According to PET-MAD-S 1.6 (machine-learned potential), Rb4TlF5 [No. 79] has a formation energy of -2.7 eV/atom.
According to r2SCANh, Zn2BeO3 [No. 36] has a formation energy of -2.1 eV/atom.
At the r²SCAN level, K2AgF4 [No. 64] shows a formation energy of -2.3 eV/atom.
At the r²SCAN level, Ra2SnO4 [No. 139] shows a formation energy of -2.5 eV/atom.
According to r²SCAN, SrGa2Si4 [No. 36] (without spin polarization) has a formation energy of -0.2 eV/atom.
According to HSE06, V6CO2 [No. 162] (remark: doubtful: it includes the strain energy of another functional's geometry) has a formation energy of -1.1 eV/atom.
According to r2SCAN+rVV10, Tl2SiTe3 [No. 2] has a formation energy of -0.2 eV/atom.
According to r²SCAN, U2ZrS5 [No. 62] has a formation energy of -1.9 eV/atom.